DFT results

trigonal elemental selenium by LDA (remark: doubtful: it relaxed to a cell whose proportions differ from the given one's by over 8%) -> volume of the unit cell (3 atoms) 68.35 Å³
SrZnSbH [#129] by r2SCAN -> cell volume (8 atoms) 171.8 Å³, volume per atom 21.47 Å³
SrRh$_2$B$_2$N [#139] by HSE06 -> cell volume V (12 atoms) 148.8 Å³, volume per atom 12.40 Å³
β-dimagnesium diphosphate by r2SCAN -> cell volume V 234.5 Å³, number of atoms in the cell 22, volume per atom 10.66 Å³
TiTaCo$_4$Ni$_2$ [#25] by LDA (remark: doubtful) -> unit cell volume 88.25 Å³, number of atoms in the cell 8
MgZnSe$_2$ [#115] by PET-MAD-S 1.6 (machine-learned potential) -> volume of the conventional unit cell (4 atoms) 97.87 Å³, volume per atom 24.47 Å³
WMoGe$_2$Si$_2$ [#99] by PBEsol -> cell volume V 84.60 Å³, number of formula units Z 1
CaNiSiH [Pnma] by r²SCAN+rVV10 -> unit-cell volume 231.4 Å³, number of atoms in the cell 16
B1 magnesium telluride by LDA -> cell volume V (Z = 4) 207.0 Å³
Pd$_7$Si [#225] by PBEsol -> unit-cell volume (Z = 4) 457.4 Å³
TiCoBi [#216] by MACE-MPA-0 (machine-learned potential) -> cell volume 218.3 Å³, number of atoms in the cell 12
CoPt$_2$Cu [#123] by EAM (force field) -> unit cell volume (Z = 1) 51.41 Å³